compound, space group, case, method, remark, result, expt.
BaMgPt, P4/nmm, -, DFT-r2SCAN, -, spectral width of the hyperbolic regime 0.00 eV; ⟨ε2^inter⟩ (800–2500 nm) 32, -
Sc2Pd4Al3, Cmce, -, DFT-r2SCAN, -, ε2 at 3 eV excluding the intraband (Drude) term 10; ε2 at 5 eV excluding the intraband (Drude) term 7.7, -
SrNi2Rh, Pmmn, -, DFT-r2SCAN, -, Ni 3d PDOS per atom integrated over occupied states 8.9; mean energy of the filled nickel 3d states measured from the Fermi level -1.93 eV; Rh 4d PDOS per atom integrated over occupied states 8.5; mean energy of the filled rhodium 4d states measured from the Fermi level -2.77 eV, -
Rh₄Sn₃Sr₂Y, P-4m2, -, DFT-r2SCAN, -, resistivity–mean free path product along the worst axis 44.4 ×10⁻¹⁶ Ω m², -
GeO₆S₂, P2₁/c, -, DFT-r2SCAN, -, effective mass of electrons at an angle of 13° to [10−1] 0.54 m0; effective mass of electrons at an angle of 23° to [101] 0.70 m0; b-axis electron effective mass 0.75 m0, -
wurtzite AlN, P63mc, Mg on Al's site next to a vacancy of Al, PBE0, Mg_Al–v_Al(-4) may not be converged; Mg_Al–v_Al can rearrange into a lower defect; v_Al can rearrange into a lower defect, "complex binding energy ((Mg_Al–Vac_Al)[4-] from Mg_Al[-] + Vac_Al[3-], positive if bound) -1.35 eV", -
AlGa₃In₂P₄Sb₂, Cm, -, DFT (LDA), -, DOS within ~0.4 eV of EF 0.073 states/eV per atom, -
"the interface of NiSi2(111) on Si(111), type B", -, -, DFT-HSE06, an idealized interface; the same calculation in r2SCAN failed its lab check, "barrier height for electrons (ΦB,n) 0.87 eV; valence-band Schottky barrier 0.28 eV", -
melt-quenched amorphous C₀.₃₅H₀.₃₄Si₀.₃₁ (mass density 1.958 g cm⁻³), -, -, r2SCAN+rVV10, a learned potential made the glass, specific heat capacity in the harmonic approximation at 500 K 1.27 J/(g K); specific heat capacity in the harmonic approximation at 600 K 1.38 J/(g K), -
AgAu₄Cu₅, P4/mmm, -, DFT-r2SCAN, -, ε2 at 3 eV excluding the intraband (Drude) term 6.5; ε2 at 5 eV excluding the intraband (Drude) term 4.7, -
"KNbO₃/AgTaO₃ heterostructure, pseudomorphic on SrTiO₃(001)", -, -, a dielectric-dependent hybrid + SOC, this method failed a lab check: barrier for electrons, CBM of AgTaO₃ relative to KNbO₃ 0.872 eV, -
NbV₈W₃, P3m1, -, DFT-r2SCAN, -, niobium 4d density of states at the Fermi energy per eV per niobium atom 0.30; vanadium 3d density of states at the Fermi energy per eV per vanadium atom 0.55; tungsten 5d density of states at the Fermi energy per eV per tungsten atom 0.30, -
In₄O₁₂Sn₃, P1, "Cr atom occupying a Sn lattice site, site 1a at 0.4 0.69 0.86", r2SCAN with HSE06 band edges, -, ZPL (h⁺ capture at q = +1) 1.40 eV; Franck–Condon relaxation energy on hole trapping by the +1 charge state 0.73 eV; average vibrational quantum for hole capture by a center of charge +1 57 meV; lower bound on the Huang–Rhys factor S for hole capture in charge state +1 12.7; classical barrier for nonradiative hole capture in charge state +1 0.16 eV; luminescence band maximum for radiative capture of a hole by the defect with charge +1 0.67 eV, -
O₅PbUZn, C2/c, -, DFT-r2SCAN, -, volume per atom 16 Å³ per atom, -
NiO₆PoRa₂, R-3m, -, r2SCAN+U, -, Ni 3d PDOS per atom integrated over occupied states 8.2; centre of gravity of the occupied Ni 3d states with respect to the top of the valence band -2.81 eV; Po 6p PDOS per atom integrated over occupied states 1.3; centre of gravity of the occupied Po 6p states with respect to the top of the valence band -4.75 eV; O 2p PDOS per atom integrated over occupied states 5.2; centre of gravity of the occupied O 2p states with respect to the top of the valence band -1.94 eV, -
MoRh₂Ti₃, P4/mmm, -, DFT-r2SCAN, -, main component Vzz of the EFG tensor at Mo 10.1 ×10²¹ V/m²; Mo quadrupolar asymmetry parameter ηQ 0.00; Mo quadrupolar coupling constant CQ (absolute value) 5.39 MHz; highest zero-field quadrupole resonance frequency of the Mo nuclei 1.62 MHz; main component Vzz of the EFG tensor at Rh -6.41 ×10²¹ V/m²; Rh quadrupolar asymmetry parameter ηQ 0.00, -
IrNbO₆Sr₂, P2₁/m, -, DFT-r2SCAN, -, r2SCAN band gap before spin-orbit correction 0.94 eV, -
FOTb, P4/nmm, -, DFT-HSE06, -, magnetic moment per atom 2.0 μB/atom, -
CoCr₂O₆Sn, R3, -, MACE-MPA-0 (machine-learned potential), -, bulk modulus B0 176 GPa, -
Ba₂RhSn₄Zn₃, P-4m2, -, DFT-r2SCAN, -, electronic density of states N(EF) with SO coupling 0.53 per eV per atom, -
BSb₃Zr₅, P6₃/mcm, -, DFT-r2SCAN, -, zirconium 4d density of states at the Fermi energy per eV per zirconium atom 0.47; boron 2p density of states at the Fermi energy per eV per boron atom 0.12; antimony 5s density of states at the Fermi energy per eV per antimony atom 0.007; antimony 5p density of states at the Fermi energy per eV per antimony atom 0.053, -
InLa₃S₆, P2₁2₁2, -, DFT-r2SCAN, -, E_above_hull 0.0 meV atom⁻¹; crystal binding energy relative to isolated atoms 5.29 eV per atom; theoretical density 4.93 g cm⁻³, "density 5.2 g/cm³ (InLa3S6 type, single crystal, directly measured density)"
AuCu2Li, I-4m2, -, PET-MAD-S 1.6 (machine-learned potential), -, volume per atom 13 Å³ per atom, -
C9H13AgBr2N4S, P-1, -, DFT-HSE06, -, calculated band gap 4.1 eV, -
Mn2AlO5(OH), Pmn21, -, DFT-r2SCAN, -, maximum local moment m_max 2.44 μB; magnetic polarization J 0.00 T; min(E_non-FM) − EFM -41 meV per magnetic atom, -
Ba₂Hf₃O₈, C2/m, "O interstitial, in the growth that favours it most", r2SCAN with HSE06 band edges, further charges may be stable, formation energy ΔEf with the Fermi level at the center of the bandgap 1.26 eV, -
AlBiPd₂Zr₂, I-42d, -, DFT-r2SCAN, -, ν of the strongest IR band 200 1/cm; IR intensity of the most intense mode 346 km/mol; ΣI_IR 1222 km/mol; highest longitudinal-optic (LO) polar mode frequency 277 1/cm, -
Ba2GeTe2Se2, P21/m, -, r2SCAN + SOC, -, valence-band spin splitting 0.00 meV; k-linear spin-splitting coefficient of the valence band 0.00 eV Å; CB spin splitting 0.00 meV; spin-splitting parameter α of the conduction band 0.00 eV Å, -
InIrY₄, F-43m, -, DFT-r2SCAN, -, magnetic polarization J 0.018 T; spin polarisation at the Fermi level -3 %, -
MoO(PO4), P4/n, at 600 K, r2SCAN+U+rVV10, -, median heat-carrier speed in the most thermally conductive direction 2.7 km/s; τ_median of heat carriers along the axis of largest κ 6.1 ps, -
BaTe₆Y₄, Cmcm, -, r2SCAN+rVV10, -, resistivity–mean free path product along the worst axis 256 ×10⁻¹⁶ Ω m², -
AgInSeTe, Cc, -, DFT-r2SCAN, -, Te rms displacement ⟨u²⟩^(1/2) per Cartesian component at 0 K 4.4 pm; Te rms displacement ⟨u²⟩^(1/2) per Cartesian component at 300 K 14.2 pm, -